Computed values

RPA+ on r2SCAN's orbitals predicts that interstitial Fe diffusion in hexagonal boron nitride (1+ charge state, unpaired electrons: 3) (remark: this method missed its lab check) has a (0 0 1) in-plane migration barrier of 0.34 eV.
HSE gives Cl migration by the interstitial mechanism in GaAs [F-43m] (zinc-blende, charge -1) a migration barrier for 3D percolation of 0.89 eV.
RPA+ on r2SCAN's orbitals predicts that interstitial Ge diffusion in β-gallium oxide (4+ charge state) (remark: In r2SCAN a form with the displaced host atom further from the guest, or the host further rearranged, lies up to 0.1 eV below the lowest compact form; this method missed its lab check) has a migration energy along the [0 0 1] direction of 0.90 eV.
r²SCAN predicts that Ti-vacancy-assisted migration of Ti-site Ag in rock-salt titanium nitride has a migration barrier for 3D percolation of 3.33 eV and an energy of the highest-lying transition state in which the impurity atom moves of 0.56 eV.
r²SCAN predicts that interstitial N diffusion in fcc aluminum has a migration barrier for 3D percolation of 1.05 eV.
r²SCAN predicts that La migration by the interstitial mechanism in ZnO (wurtzite, charge +3) (remark: In r2SCAN a form with the displaced host atom further from the guest, or the host further rearranged, lies up to 0.5 eV below the lowest compact form; this method missed its lab check) has a migration energy Em for 3D transport of 1.25 eV.
r²SCAN gives Mn migration by the interstitial mechanism in GaP [F-43m] (zinc-blende, charge 0, unpaired electrons: 3) a migration barrier for 3D percolation of 0.60 eV.
RPA+ on HSE06's orbitals predicts that interstitial Ti diffusion in zircon-type hafnium silicate (2+ charge state, unpaired electrons: 2) (remark: this method missed its lab check) has a migration energy along the [0 0 1] direction of 0.31 eV.
RPA+ on r2SCAN's orbitals predicts that In migration by the interstitial mechanism in Al2O3 (corundum, charge +3) (remark: this method missed its lab check) has a migration energy Em for 3D transport of 3.49 eV.
r²SCAN predicts that Y-vacancy-assisted migration of Y-site Ge in bixbyite yttrium oxide (2- charge state) has a migration barrier for 3D percolation of 2.48 eV and an energy of the highest-lying transition state in which the impurity atom moves of 2.19 eV.
RPA+ on HSE06's orbitals predicts that interstitial Br diffusion in wurtzite gallium nitride (1+ charge state) (remark: In r2SCAN a form with the displaced host atom further from the guest, or the host further rearranged, lies up to 0.2 eV below the lowest compact form; this method missed its lab check) has a (0 0 1) in-plane migration barrier of 1.07 eV.
HSE predicts that In migration by the interstitial mechanism in ZnSe (zinc-blende, charge +3) (remark: this method missed its lab check) has a migration energy Em for 3D transport of 1.76 eV.
CCSD(T) embedded in RPA+ gives interstitial B diffusion in hexagonal lanthanum oxide (3+ charge state) (remark: The lowest form's or the saddle's largest moves, in the smaller cell and then in HSE06, add up to over 0.8 Å, so HSE06's value is less sure; this method missed its lab check) a (0 0 1) in-plane migration barrier of 1.18 eV.
r²SCAN gives interstitial C diffusion in rock-salt magnesium oxide (4+ charge state) (remark: this method missed its lab check) a migration energy Em for 3D transport of 2.61 eV.
HSE predicts that interstitial S diffusion in diamond-cubic germanium (neutral charge state) has a migration barrier for 3D percolation of 1.54 eV.
HSE gives interstitial P diffusion in 3C-silicon carbide (3+ charge state) (remark: In r2SCAN a form with the displaced host atom further from the guest, or the host further rearranged, lies up to 0.5 eV below the lowest compact form; this method missed its lab check) a migration energy Em for 3D transport of 1.84 eV.
HSE06 on a learned potential's paths predicts that Zn vacancy diffusion in Ba₂ZnO₃ [C2/c] (ion charge: 2, path: the easiest) has a migration barrier of 3.33 eV.
RPA+ on r2SCAN's orbitals predicts that interstitial H diffusion in ordered zinc-blende SiGe (1+ charge state) has a migration energy Em for 3D transport of 0.63 eV.
HSE predicts that Ru migration by the interstitial mechanism in Si [Fd-3m] (diamond-cubic, charge 0, unpaired electrons: 2) (remark: By the program's test, r2SCAN's top is a crossing of two electronic states, and not a smooth saddle) has a migration barrier for 3D percolation of 1.07 eV.
r²SCAN gives In-vacancy-assisted migration of In-site Mg in bixbyite indium oxide (4- charge state) (remark: The guest and the vacancy have formal charges of one sign, so they may repel, and be kept together only by the definition; this method missed its lab check) a migration energy Em for 3D transport of 1.98 eV.
HSE predicts that interstitial Be diffusion in monoclinic hafnium oxide (2+ charge state) has a migration energy along [0 0 1] of 0.60 eV.
RPA+ on HSE06's orbitals predicts that Co migration by the interstitial mechanism in SrTiO3 (tetragonal, charge +2, unpaired electrons: 1) (remark: The search reached its limit of time before it had tried every likely hop, so a lower path is likelier than usual; If the spin changes on the way, to 3 unpaired electrons, the barrier in r2SCAN could be as low as 1.56 eV; If the spin changes on the way, to 3 unpaired electrons, the barrier in HSE06 could be as low as 1.48 eV; this method missed its lab check) has a migration energy Em for 3D transport of 1.98 eV.
CCSD(T) embedded in RPA+ gives interstitial Li diffusion in wurtzite beryllium oxide (1+ charge state) (remark: this method missed its lab check) a (0 0 1) in-plane migration barrier of 1.48 eV.
r²SCAN gives interstitial Hf diffusion in zinc-blende ZnTe (1+ charge state, unpaired electrons: 3) (remark: The search reached its limit of time before it had tried every likely hop, so a lower path is likelier than usual; If the spin changes on the way, to 1 unpaired electrons, the barrier in r2SCAN could be as low as 0.99 eV; this method missed its lab check) a migration energy Em for 3D transport of 1.61 eV.
r²SCAN predicts that interstitial Si diffusion in monoclinic zirconia (4+ charge state) has an energy barrier for migration within the (1 0 0) plane of 2.27 eV and a three-dimensional diffusion barrier (upper limit) of 3.22 eV.
r2SCAN on a learned potential's paths predicts that interstitial Al diffusion in Mn₂Al₉ [P2₁/c] (path: the easiest) has a migration barrier of 0.13 eV.
HSE06 on a learned potential's paths predicts that In vacancy diffusion in CuAu-ordered InGaP₂ (ion charge: 3, path: the easiest) has a migration barrier of 1.67 eV.
RPA+ on r2SCAN's orbitals gives S vacancy diffusion in rock-salt magnesium sulfide (2+ charge state) (remark: not checked against measurements) a migration barrier for a nearest-neighbor hop of 3.68 Å of 1.85 eV.
RPA+ on HSE06's orbitals predicts that N-vacancy-assisted migration of N-site C in β-silicon nitride (neutral charge state) (remark: In r2SCAN a form with the empty site further from the guest, or the host further rearranged, lies up to 0.4 eV below the lowest compact form; The program warned of excitonic_instability at the lowest form or on the highest hop, so an electronic state may not be the lowest; At the highest saddle the closed shell isn't the lowest electronic state; this method missed its lab check) has an activation energy for migration at least along [0 0 1] of 5.16 eV.
RPA+ on HSE06's orbitals gives Ti vacancy diffusion in rutile titanium dioxide (4- charge state) (remark: not checked against measurements) a migration barrier for a nearest-neighbor hop of 2.95 Å of 1.82 eV.
r²SCAN predicts that interstitial O diffusion in fluorite-type nickel disilicide has a migration barrier for 3D percolation of 0.96 eV.
r²SCAN gives interstitial Ge diffusion in diamond-cubic carbon (2+ charge state) a migration barrier for 3D percolation of 5.19 eV.